Calculations on NaTl2CeI6 (R3) with r2SCAN+U shifted to the HSE06 gap yield a refractive index at long wavelengths of 1.90, an electronic permittivity of 3.62, a refractive index at 589 nm of 1.95, a birefringence at long wavelengths of 0.025, a birefringence at 589 nm of 0.028 and a Abbe number of 26.
Calculations on ScInN₂ (I4₁/amd, no. 141) with r²SCAN yield a theoretical smallest direct gap of 2.147 eV.
With HSE06, we obtain for AgTeF6 (Fm-3m) (+1.6% biaxial strain in the (111) plane) a theoretical band gap of 0.0 eV.
With r2SCAN+rVV10, we obtain for YSc₂Te₄ (C2/m, no. 12) an absorption of a small sphere in water (400 to 700 nm) of 8.9 μm²/μm³ and an absorption of a small sphere in water (700 to 1350 nm) of 5.7 μm²/μm³.
Calculations on Pd₂VTe₆ (Pnnm, no. 58) with r2SCAN+rVV10 yield a states at Fermi level with spin-orbit coupling of 0.41 per eV per atom.
With r2SCAN+rVV10 with HSE06 band edges, we obtain for a Ti₃AlN(111) [Pm3̄m] contact to La₂O₃(0001) [P3̄m1] (remark: this method failed a lab check: a barrier's change between two metals on one substrate) an electron barrier of 1.23 eV and a hole barrier of 4.04 eV.
With r²SCAN, we obtain for SrTaO2N (Pmc21) an electron mass (along a) of 0.62 m_e, an electron mass (along b) of 0.73 m_e and an electron mass (along c) of 0.87 m_e.
Calculations on Fr₂S₃ (Cmc2₁, no. 36) with r2SCAN+rVV10 shifted to the HSE06 gap yield a theoretical onset above band gap of 0.22 eV, an onset of direct absorption at 10 per μm of 3.93 eV, a direct absorption at 589 nm of 0.00 per μm and an efficiency of an ideal solar cell 0.5 μm thick by direct absorption of 10.1 %.